Y6Mg23Sb (space group Fm-3m) by DFT-r2SCAN (remark: metallic, and in good metals electrons carry most of the heat) → B/G ratio 2.12, speed of sound (longitudinal) 5.16 km s⁻¹, transverse elastic wave velocity vt 2.77 km s⁻¹, average acoustic velocity 3.10 km s⁻¹, Debye temperature 317 K, minimum lattice thermal conductivity 0.70 W/m·K
cubic WNb₃ (space group Fm3̄m, cubic) by the Boltzmann equation for a metal (on r²SCAN's electron-phonon coupling, with PBEsol's spin-orbit correction) → conduction-electron mean free path at 300 K calculated with r2SCAN plus any correction for spin-orbit interaction 4.8 nm, ρph(300 K) 11.78 micro-ohm cm, r2SCAN square-wire resistivity ρ (w = 8 nm, T = 300 K, any SOC correction included) 18.2 micro-ohm cm, τ_Drude (300 K, r2SCAN, SOC-corrected where applicable) 5.9 fs, maximum-to-minimum directional resistivity ratio from r2SCAN with any spin-orbit coupling correction 1.00, ρph(300 K) along the best-conducting direction (r2SCAN, SOC-corrected where applicable) 11.78 micro-ohm cm
P3̄m1 TiSe₂(0001) on top of P6₃/mmc GaS(0001) by r²SCAN+rVV10 → d_min (film–substrate) 3.71 angstrom, interface dipole 0.113 eV
tetragonal SnGa₂Ta₅ (space group I4/mcm, tetragonal) by DFT-r2SCAN → ε″ (interband, 0.5 eV) 41, ε″ (interband, 0.75 eV) 30, ε″ (interband, 1 eV) 33, ε″ (interband, 1.25 eV) 29, ε″ (interband, 1.5 eV) 26, ε″ (interband, 2 eV) 17
rhombohedral CrFrS₂ (space group R3̄m, rhombohedral), parallel (FM) spin order by DFT-HSE06 → magnetization M 0.75 μ_B/atom
PdSb/Ge(110) by r²SCAN with HSE06 band edges (remark: this method failed its lab check) → barrier height ΦBn 0.67 eV, barrier height ΦBp -0.02 eV
orthorhombic InHf₄Sc (space group Cmmm, orthorhombic) by DFT-r2SCAN → electron population outside the atomic regions per formula unit 0.25
BaNbTeO6 (space group P-31c) by DFT-r2SCAN → magnetization M 0.00 μ_B/atom
MoCr3H4 (space group P63/mmc) by DFT-r2SCAN → compression modulus 124 GPa
orthorhombic InAu₅Zr₆ (space group Immm, orthorhombic) by DFT-r2SCAN → electron occupation of the 5p subshell per indium atom 2.6, centroid of the occupied In 5p PDOS (EF = 0) -2.72 eV
NpMo2O6 (space group P42/mnm) by r²SCAN+U → electron occupation of the 2p subshell per oxygen atom 4.8, centroid of the occupied O 2p PDOS (EF = 0) -4.50 eV
monoclinic Sn₆Au₂AgPt (space group P2₁/c, monoclinic) by DFT-r2SCAN → worst-axis ρ0λ 23.9 ×10⁻¹⁶ Ω m²
hexagonal GaMnLa₃Se₇ (space group P6₃, hexagonal) by r²SCAN+rVV10 and HSE06 (remark: signs depend on the cell's orientation) → piezoelectric charge coefficient d14 -1.6 pC/N, piezoelectric charge coefficient d15 3.9 pC/N, piezoelectric charge coefficient d31 26.2 pC/N, piezoelectric charge coefficient d33 -64.2 pC/N
PbSnSe2 (space group R3m) by DFT-r2SCAN → volume 29.8 A^3/atom
Sr2NiCuSb2 (space group P-6m2) by PBEsol+SOC → Tc using a Morel–Anderson pseudopotential μ* of 0.10 0.00 K, Tc using a Morel–Anderson pseudopotential μ* of 0.16 0.00 K
monoclinic C₁₀H₈N₆ (space group P2₁/c, monoclinic) by DFT-HSE06 → computed Eg^dir 4.18 eV, computed Eg^SOC 3.85 eV
monoclinic Bi₂Sn₂Au₃ (space group C2/m, monoclinic) by r²SCAN+rVV10 → unscreened intraband plasma energy 5.65 eV, lowest bare plasma energy over all polarisations 4.47 eV, lowest plasmon energy ħω_pl 10.78 eV, Q_LSP (−ε′/ε″) at 633 nm 0.75, percentage of solar radiation absorbed by an opaque slab 25 %, daylight transmittance of a 10 nm film 17 %
K7BaY2B15O30 (space group R32), Sr on K's site, site 9d at 0.49 0 0 by r²SCAN with HSE06 band edges (remark: further charges may be stable) → N_unpaired (q = +1) 0.00, N_unpaired (q = 0) 1
Rb6Cr2Se7 (space group C2) by r²SCAN+rVV10 → compression modulus 18 GPa
rhombohedral GaTi₂C (space group R3̄m, rhombohedral) by DFT-r2SCAN → reflectivity (450 nm) 48 %, reflectivity (550 nm) 51 %, reflectivity (633 nm) 54 %, reflectivity (650 nm) 54 %
orthorhombic Al₄MnLa (space group Cmcm, orthorhombic) by DFT-r2SCAN → zz component of the La electric-field-gradient tensor in its principal axis system -6.39 ×10²¹ V/m², quadrupole asymmetry parameter for lanthanum 0.58, magnitude of the La quadrupole coupling constant 31.8 MHz, La NQR frequency ν_NQR (highest line) 6.58 MHz, zz component of the Mn electric-field-gradient tensor in its principal axis system -3.10 ×10²¹ V/m², quadrupole asymmetry parameter for manganese 0.03
hexagonal SnGaBa (space group P6₃/mmc, hexagonal) by DFT-r2SCAN → worst-axis ρ0λ 33.7 ×10⁻¹⁶ Ω m²
hexagonal NbHfAsP (space group P6₃mc, hexagonal) by DFT-r2SCAN → density of states within about 0.2 eV of the Fermi energy 0.414 states/eV per atom
monoclinic Pd₄Zr₂HfP₄ (space group Pm, monoclinic) by DFT-r2SCAN → unscreened plasma frequency 1.17 eV, rms Fermi velocity ⟨v_F²⟩^(1/2) 2.89 ×10⁵ m/s, ρλ 113 ×10⁻¹⁶ Ω m², smallest intraband plasma frequency 0.95 eV, largest principal plasma frequency 1.37 eV, ρ × λ (best axis) 94.6 ×10⁻¹⁶ Ω m²